| Crystal | Space group | Case | Functional | Remark | Result |
|---|---|---|---|---|---|
| Ruddlesden–Popper Nd2Ti2O5S2 | - | - | r²SCAN+SOC | The undoped crystal's own electrons and holes change the coefficient by 10 μV/K or more up to 10¹⁸ per cm³ at 900 K, and the second set's often at heavier doping and lower temperature too. Those values hang on the gap, and on giving electrons and holes the same relaxation time. r2SCAN usually makes a gap too narrow. In the DFT code and without spin-orbit coupling, HSE06 gives these bands a gap of 2.02 eV | intrinsic Seebeck coefficient at 600 K with DOS scattering 345 μV K⁻¹; intrinsic Seebeck coefficient at 900 K with DOS scattering 75 μV K⁻¹ |
| monoclinic Li4PtGeO6 | C2 | - | HSE | - | theoretical E_gap 4.33 eV |
| triclinic InPOS3 | P1 | - | GGA-PBEsol | doubtful: two programs disagree under PBEsol | directionally averaged hole effective mass (harmonic mean) 1.247 m₀ |
| Y3Ru on amorphous ZrO2 | - | - | r²SCAN | a learned potential made the glass | vacuum work function of the separated metal slab 3.036 eV |
| C13H10ClFO3S2 | P-1 | - | HSE | - | theoretical smallest direct band-gap energy E_g,dir 3.47 eV; theoretical fundamental gap including spin–orbit effects 3.37 eV |
| orthorhombic Tl2Au4S3 | Pmmn | - | r²SCAN | - | incompressibility 28 GPa |
| RaO | Fm-3m | - | GGA-PBEsol | - | volume 22.8 Å³/atom |
| hexagonal Ga2P3O9F3 | P6_3/m | - | r²SCAN | - | frequency ω of the strongest infrared-active mode 1128 cm-1; IR intensity of the most intense mode 2559 km/mol; total infrared intensity 10462 km/mol; highest polar LO phonon frequency 1322 cm-1 |
| tetragonal Li2BaAsP | I4mm | - | PET-MAD-S 1.6 (machine-learned potential) | - | single-crystal elastic constant C44 45.31 GPa; Hill-averaged Poisson ratio 0.146; isotropic aggregate V_P 4.861 km s⁻¹; transverse wave speed c_T in a polycrystalline solid 3.129 km s⁻¹; Debye temperature derived from elastic moduli 371.2 K |
| HgO | P3221 | electrons | r²SCAN+SOC | - | 600 K Seebeck coefficient when doped to 1e+18 carriers per cubic centimeter -649 μV K⁻¹; 600 K Seebeck coefficient when doped to 1e+19 carriers per cubic centimeter -451 μV K⁻¹; 600 K Seebeck coefficient when doped to 1e+20 carriers per cubic centimeter -252 μV K⁻¹; 600 K Seebeck coefficient when doped to 1e+21 carriers per cubic centimeter -67 μV K⁻¹ |
| amorphous Sn68Al22Zn10 oxide | - | - | r²SCAN+rVV10 | a learned potential made the glass | mass density 5.923 g/cm3; modulus of elasticity in tension 135 GPa; average cation coordination number 5.52; mean bond distance 2.014 Å; formation energy -2.02 eV atom⁻¹ |
| orthorhombic WAlGe | Fdd2 | - | r²SCAN | - | per-atom electron population of the occupied W(5d) states 5.3; band center ε_5d − E_F of occupied W states -2.74 eV; per-atom electron population of the occupied Al(3p) states 2.1; band center ε_3p − E_F of occupied Al states -4.80 eV; per-atom electron population of the occupied Ge(4s) states 1.2; band center ε_4s − E_F of occupied Ge states -9.45 eV |